r²SCAN shifted to the HSE06 gap predicts that Ag1 Mo2 O8 Y1 (space group I$\bar{4}$m2, no. 119) has an ordinary refractive index at 589 nm of 2.08 and a refractive index along the c axis at 589 nm of 2.17.
r²SCAN shifted to the HSE06 gap gives Li1 N1 P1 Pa1 (space group P4/nmm, no. 129) an ordinary refractive index at 589 nm of 4.59 and a refractive index along the c axis at 589 nm of 4.73.
r²SCAN shifted to the HSE06 gap gives Ag1 Mo2 O8 Rb3 (space group P$\bar{3}$m1, no. 164) an ordinary refractive index at 589 nm of 1.87 and a refractive index along the c axis at 589 nm of 1.89.
r²SCAN shifted to the HSE06 gap gives Br1 F4 Na1 (space group I4/mcm, no. 140) an ordinary refractive index at 589 nm of 1.62 and a refractive index along the c axis at 589 nm of 1.85.
r²SCAN+rVV10 shifted to the HSE06 gap gives Na2 Np1 S6 Sr3 (space group C2/m, no. 12) a refractive index for 589 nm light polarised at an angle of 4° to the b-axis of 2.19, a refractive index nearly perpendicular to (100) at a wavelength of 589 nm of 2.20 and a refractive index (589 nm, 8° from c) of 2.24.
r²SCAN+U shifted to the HSE06 gap gives Cr1 F7 La1 (space group P2$_1$/c, no. 14) a n (E ∥ b, λ = 589 nm) of 1.57, a refractive index (589 nm, 9° from c) of 1.60 and a refractive index nearly perpendicular to (100) at a wavelength of 589 nm of 1.64.
r²SCAN shifted to the HSE06 gap gives B1 H4 Li1 (space group Pnma, no. 62) a refractive index for 589 nm light polarised parallel to the a-axis of 1.56, a n (E ∥ b, λ = 589 nm) of 1.58 and a refractive index along the c axis at 589 nm of 1.56.
r²SCAN shifted to the HSE06 gap with spin–orbit coupling predicts that SrCa2PbS4 (space group Imma) has a refractive index for 589 nm light polarised parallel to the a-axis of 2.60, a n (E ∥ b, λ = 589 nm) of 2.61 and a refractive index along the c axis at 589 nm of 2.59.
r²SCAN+rVV10 shifted to the HSE06 gap gives C$_6$H$_4$CuN$_5$ (space group P$\bar{1}$, no. 2) a refractive index (589 nm, 35° from c) of 1.71, an index of refraction at 589 nm along a principal axis tilted 31° from a of 2.16 and a refractive index for 589 nm light polarised at an angle of 54° to the b-axis of 2.29.
r²SCAN shifted to the HSE06 gap gives La1 N2 Pa1 Se1 (space group I4mm, no. 107) an ordinary refractive index at 589 nm of 3.19 and a refractive index along the c axis at 589 nm of 2.93.
r²SCAN shifted to the HSE06 gap gives H3 Li3 N2 (space group Pm, no. 6) a n (E ∥ b, λ = 589 nm) of 1.72, a refractive index (589 nm, 20° from c) of 1.75 and an index of refraction at 589 nm along a principal axis tilted 20° from a of 1.80.
r²SCAN shifted to the HSE06 gap predicts that Ho1 Na2 S4 Tb1 (space group P2/m, no. 10) has an index of refraction at 589 nm for light polarized perpendicular to the ab-plane of 2.23, a n (E ∥ b, λ = 589 nm) of 2.37 and a refractive index for 589 nm light polarised parallel to the a-axis of 2.37.
r²SCAN+rVV10 shifted to the HSE06 gap gives Cs1 Ge1 Pu1 S3 (space group P2$_1$/m, no. 11) a refractive index (589 nm, 23° from c) of 2.30, an index of refraction at 589 nm along a principal axis tilted 43° from a of 2.53 and a n (E ∥ b, λ = 589 nm) of 3.07.
r²SCAN shifted to the HSE06 gap with spin–orbit coupling predicts that Bi1 Cl6 Cs1 Na2 (space group R3, no. 146) has an ordinary refractive index at 589 nm of 1.89 and a refractive index along the c axis at 589 nm of 1.87.
r²SCAN+rVV10 shifted to the HSE06 gap gives Fr4 Hg1 P2 (space group R$\bar{3}$m, no. 166) an ordinary refractive index at 589 nm of 3.01 and a refractive index along the c axis at 589 nm of 3.43.
r²SCAN+U shifted to the HSE06 gap predicts that K$_2$Mn(SeO$_4$)$_2$·2H$_2$O (space group P$\bar{1}$, no. 2) has a refractive index (589 nm, 18° from c) of 1.62, a refractive index for 589 nm light polarised at an angle of 61° to the b-axis of 1.66 and an index of refraction at 589 nm along a principal axis tilted 29° from a of 1.66.